Computed values

Within PBEsol, ScBN2 (C2/m) is found to have a unit cell volume of 144.7 Å³ and a number of formula units Z of 4. Within LAK, Hf2CSb (No. 194) is found to have a unit cell volume of 141.7 Å³ and a number of formula units Z of 2. Within PBEsol, Ti2PbC (P63/mmc) is found to have a unit cell volume of 121.5 Å³ and a number of formula units Z of 2. Within PBEsol, Y3CuSe6 (No. 2) is found to have a unit cell volume (10 atoms) of 240.7 Å³. Al5As3Bi2 (No. 160) was studied in HSE06, where its unit cell volume (hexagonal axes, 30 atoms) equals 788.9 Å³. Within HSE06+D3, ThBe2C2 (No. 164) is found to have a unit cell volume of 57.30 Å³ and a number of atoms in the cell of 5. LaBiAl2O6 (No. 164) was studied in SevenNet-0 (machine-learned potential), where its unit cell volume (Z = 1) equals 134.5 Å³. Within PET-OMat-S (machine-learned potential), Pb4GeS2Se3 (R3m) is found to have a unit cell volume (hexagonal axes, Z = 3) of 825.5 Å³.